Calculated properties

| Formula | Space group | Theory | Result |
|---|---|---|---|
| Ta10Te5Se13 | Cm | r2SCAN+rVV10 | total magnetic moment per formula unit 0.00 μB |
| YGaN2 | Pmc21 | r2SCAN meta-GGA | total spin moment 0.00 μB per formula unit |
| calcium ferrite-type CaAl2O4 | Pnma | HSE06 hybrid DFT | net moment 0.00 μB/formula unit |
| CsPbPS4 | Pnma | DFT (PBEsol) | magnetic moment per formula unit 0.00 μB |
| LaNi4Ga6 | P-6m2 | r2SCAN meta-GGA | total moment μ_tot 0.00 μB per formula unit |
| Bi12PdTa3O27F | P1 | HSE06 hybrid DFT | total magnetic moment 0.00 μB/formula unit |
| ScZrInN | P-6m2 | r2SCAN meta-GGA | net magnetic moment 0.00 μB per formula unit |
| anti-CdI2-type Ti2O | P-3m1 | r2SCAN meta-GGA | total moment μ_tot 0.00 μB per formula unit |
| CsCl-type GdCd | Pm-3m | LAK | total magnetic moment 7.91 μB per formula unit |
| Mg4GeSi | R-3m | r2SCAN meta-GGA | magnetic moment per formula unit 0.00 μB |
| CsCaP | P4/nmm | r2SCAN+rVV10 | total magnetic moment 0.00 μB/formula unit |
| Pd4Au3Pb | P4/mmm | r2SCAN meta-GGA | total magnetic moment 0.00 μB/formula unit |